Simulation summary

Task: estimate the r2SCAN result for rhombohedral Lu6MoO12 (R-3).
Answer: unit cell volume (hexagonal axes, 57 atoms) 731.6 Å³

Task: estimate the PBEsol result for LiPF₄ (P-43m).
Answer: cell volume V (Z = 1) 80.86 Å³ and volume per atom 13.48 Å³

Task: estimate the MACE-MPA-0 (machine-learned potential) result for Zn₄PbS₄Se (R3m).
Answer: unit cell volume (hexagonal axes, 30 atoms) 703.3 Å³

Q: What does r2SCAN give for U₃O₈ (Cmmm)?
A: The unit cell volume (Z = 2) is 336.5 Å³ and the volume per atom is 15.29 Å³.

Task: estimate the HSE06 result for Ca3SiO (Imma).
Answer: unit-cell volume (Z = 4) 416.5 Å³

Task: estimate the r2SCAN result for PbSi₇C₃Ge₅ (R3m).
Answer: cell volume V (hexagonal axes) 868.4 Å³, number of formula units Z 3 and volume per atom 18.09 Å³

Task: estimate the rev-vdW-DF2 result for LaYInCd (F-43m).
Answer: unit-cell volume 455.4 Å³ and number of formula units Z 4

Q: What does r2SCAN give for Cu₄Bi₅S₁₀ (C2/m)?
A: The unit-cell volume (Z = 2) is 837.1 Å³.

Q: What does r2SCAN give for YB₃O₆ (P1)?
A: The cell volume V (Z = 1) is 114.6 Å³.

Q: What does r2SCAN give for CoSc₃C₄ (Immm)?
A: The unit cell volume (Z = 2) is 177.6 Å³.

Task: estimate the PBEsol result for Th₂N₂Se (P-3m1).
Answer: unit-cell volume 98.72 Å³, number of formula units Z 1 and volume per atom 19.74 Å³

Q: What does HSE06 give for wakefieldite-(Nd) (VNdO₄)?
A: The unit cell volume (Z = 4) is 347.3 Å³ and the volume per atom is 14.47 Å³.

Task: estimate the MACE-MPA-0 (machine-learned potential) result for AcOH (R-3m).
Answer: cell volume V (hexagonal axes) 328.4 Å³, number of formula units Z 6 and volume per atom 18.24 Å³

Q: What does PBEsol give for Ni₂ZrLaGe₂ (P-3m1)?
A: The unit cell volume (6 atoms) is 107.3 Å³ and the volume per atom is 17.89 Å³.

Task: estimate the r2SCAN result for RbScSe₂O₆ (P6₃mc).
Answer: unit-cell volume (Z = 2) 335.6 Å³

Q: What does GFN1-xTB (tight binding) give for InAl4P3As2 (I-4m2)?
A: The conventional cell volume (20 atoms) is 452.1 Å³.

Task: estimate the PBEsol result for Ta₂Y₅O₁₂ (C2/m).
Answer: cell volume 501.0 Å³, number of formula units Z 2 and volume per atom 13.18 Å³

Task: estimate the PBEsol result for ZrSi₃C₂Ge₂ (P3m1).
Answer: volume of the unit cell 117.7 Å³ and number of formula units Z 1

Task: estimate the r2SCAN result for SbB3O6 (C2).
Answer: cell volume V (20 atoms) 220.8 Å³ and volume per atom 11.04 Å³

Q: What does r2SCAN give for In₉Zn₄Sr₁₁ (Cmmm)?
A: The cell volume (Z = 2) is 1477 Å³ and the volume per atom is 30.77 Å³.

Task: estimate the PBEsol result for InGaAl2O6 (R3).
Answer: unit cell volume (hexagonal axes) 294.7 Å³, number of formula units Z 3 and volume per atom 9.824 Å³

Q: What does rev-vdW-DF2 give for CdSeMoO₆ (P-42₁m)?
A: The cell volume V (Z = 2) is 243.9 Å³.

Q: What does r2SCAN give for FeTi₂LaO₆ (R3)?
A: The unit cell volume (hexagonal axes) is 342.9 Å³ and the number of atoms in the cell is 30.

Q: What does r²SCAN+rVV10 give for alpha-Mo₃Bi₂O₁₂?
A: The cell volume V is 935.7 Å³ and the number of atoms in the cell is 68.

Task: estimate the MACE-MPA-0 (machine-learned potential) result for TaTiSi₂ (Immm).
Answer: unit cell volume 120.8 Å³ and number of atoms in the cell 8

Q: What does PET-OMAD-S (machine-learned potential) give for In₃ZrHf₂C₆ (P2/m)?
A: The unit cell volume is 156.1 Å³ and the number of formula units Z is 1.

Q: What does MACE-MPA-0+D3(BJ) (machine-learned potential) give for Zr2N2O (C2/m)?
A: The unit cell volume is 278.3 Å³ and the number of formula units Z is 4.

Task: estimate the HSE03 result for GaAl₂Co₂Ir (I4/mmm) (remark: doubtful).
Answer: cell volume V (24 atoms) 297.4 Å³

Task: estimate the r2SCAN result for fcc Pd.
Answer: unit cell volume 59.75 Å³ and number of atoms in the cell 4

Q: What does LDA give for Rb₃TeO₃F₃ (R3)?
A: The cell volume V (hexagonal axes, 30 atoms) is 533.2 Å³.

Q: What does SevenNet-0 (machine-learned potential) give for Al₄InSb₃As₂ (R3m)?
A: The unit cell volume (hexagonal axes, 30 atoms) is 859.9 Å³.

Task: estimate the r2SCAN result for InNi₂Y₂ (Cmmm).
Answer: cell volume 203.4 Å³, number of formula units Z 2 and volume per atom 20.34 Å³